Simulation summary

We ran LDA on orthorhombic SeSn (Pnma) and found that its unit cell volume is 205.2 Å³ and its number of atoms in the cell is 8. When Ca3La2 (R-3m) is calculated with HSE06, the unit cell volume (hexagonal axes) is 627.2 Å³, the number of formula units Z is 3 and the volume per atom is 41.82 Å³. We ran r2SCAN+U on LaMoO4 (C2/c) and found that its unit cell volume (Z = 4) is 330.2 Å³. We ran PBEsol on CdHgTe3Zn (Imm2) and found that its unit cell volume (Z = 2) is 383.3 Å³. When InTe (C2/m) is calculated with r2SCAN, the unit cell volume is 915.6 Å³ and the number of atoms in the cell is 24. When Fe4HfTa (F-43m) is calculated with r2SCAN, the unit cell volume is 333.8 Å³, the number of atoms in the cell is 24 and the volume per atom is 13.91 Å³. When Cs2In2O16Te6 (P-1) is calculated with revTPSS, the unit cell volume (Z = 1) is 485.7 Å³. When ZrPdTe4 (P-3m1) is calculated with rev-vdW-DF2, the unit cell volume (6 atoms) is 165.1 Å³ and the volume per atom is 27.52 Å³. We ran PET-MAD-S 1.6+D3(BJ) (machine-learned potential) on Zr2Sn2S7Se (Pm) and found that its unit cell volume is 280.9 Å³ and its number of formula units Z is 1. When Sr6RhAu2N (P21/c) is calculated with r2SCAN, the unit cell volume is 600.4 Å³ and the number of formula units Z is 2. When AlAu2Cr (I4/mmm) is calculated with r2SCAN, the unit cell volume (Z = 2) is 129.6 Å³ and the volume per atom is 16.20 Å³. We ran PET-MAD-S 1.6 (machine-learned potential) on BiK6Na6Sb3 (Cm) and found that its unit cell volume is 1157 Å³ and its number of formula units Z is 2.